We ran r²SCAN on a random alloy of YN0.233S0.767 (space group Fm-3m) and found that its ΔE_mix is 50.9 meV per atom, its regular-solution interaction parameter is 0.569 eV per shared site, its density is 4.93 g/cc and its relative volume deviation from Vegard's law is 1.1 %. When Ti2CoIr2AuAl2 (space group P-4m2) is calculated with r²SCAN, the Ti 3d electron count per atom (filled states) is 2.9, the occupied Ti 3d band centre relative to EF is -2.77 eV, the Co 3d electron count per atom (filled states) is 7.8, the occupied Co 3d band centre relative to EF is -2.53 eV, the Ir 5d electron count per atom (filled states) is 8.1 and the occupied Ir 5d band centre relative to EF is -3.48 eV. We ran r²SCAN + spin-orbit coupling on K2CrSnF6 (space group C2/m) and found that its MAE density is 0.44 MJ/m³ and its E_MCA is 0.45 meV per magnetic atom. We ran r²SCAN with HSE06 band edges on the point defect V_Na in Na2PtH6 (space group Fm-3m) (in equilibrium with the phases into which the crystal would decompose) (remark: further charges may be stable) and found that its energy of defect formation with the Fermi level at the gap centre is 2.71 eV. We ran r²SCAN with HSE06 band edges on Ni3B on 6H-SiC(0001) (remark: this method failed its lab check) and found that its ΦBn is 1.11 eV and its ΦBp is 1.80 eV. When Pd5Pt6Cu (space group Immm) is calculated with r²SCAN, the average interband contribution to Im(ε) in the 800–2500 nm range is 63. When CrZrSbO6 (space group P4_2nm) is calculated with r²SCAN+U, the hole effective mass in the ab plane is 12 m_0 and the hole effective mass along [001] is 47 m_0. We ran r²SCAN+rVV10 on BaCa2As2 (space group P-3m1) and found that its rms thermal displacement of Ba atoms parallel to c at 298 K is 0.105 Å, its 298 K rms displacement ⟨u_⊥c²⟩^(1/2) of barium atoms is 0.111 Å, its rms thermal displacement of Ca atoms parallel to c at 298 K is 0.109 Å, its 298 K rms displacement ⟨u_⊥c²⟩^(1/2) of calcium atoms is 0.106 Å, its rms thermal displacement of As atoms parallel to c at 298 K is 0.106 Å and its 298 K rms displacement ⟨u_⊥c²⟩^(1/2) of arsenic atoms is 0.101 Å. When Ga4As3Bi (space group P-43m) (+3% shear strain between [001] and [110]) is calculated with GGA-PBEsol (remark: doubtful: the k-mesh, or the interpolation on it, may be too coarse), the minimum first-shell distance around Bi is 2.635 Å and the maximum first-shell Bi–neighbour separation r_max is 2.659 Å. We ran PBEsol+D3 on Be4SO7 (space group F-43m) and found that its theoretical band gap Eg is 0.54 eV. When Li2PbThCl8 (space group P-1) is calculated with r²SCAN+rVV10, the E above hull is 84 meV per atom, the cohesive energy Ec is 4.00 eV per atom, the density is 3.67 g/cc and the formation energy E_f calculated with spin–orbit coupling (SOC) is -2.042 eV per atom. When C7H4O3Pb (space group P2_1/c) is calculated with HSE, the theoretical band gap Eg is 3.59 eV. When amorphous Sb21Te47Se32 is calculated with r²SCAN with HSE06's shift (remark: a learned potential made the glass), the optical constant n at 1550 nm is 4.392. When ordered Sr0.5Ca0.5Ni2Sn (space group P-6m2) is calculated with r²SCAN, the ħω_p is 4.97 eV, the root-mean-square Fermi velocity is 5.78 ×10⁵ m/s, the resistivity–mean free path product (ρλ) is 12.0 ×10⁻¹⁶ Ω m², the ħω_p,min is 2.16 eV, the maximum Drude plasma frequency is 5.89 eV and the product of resistivity and electron mean free path along the most favourable axis is 8.71 ×10⁻¹⁶ Ω m². When MoRu3Al2 (space group P4/mmm) is calculated with HSE, the formation energy is -0.62 eV per atom. When CrFe3Se4 (space group P-43m) is calculated with MACE-MPA-0 (machine-learned potential), the wavenumber of the lowest-lying optical phonon at the Brillouin zone centre (negative if imaginary) is 49.62 cm^-1.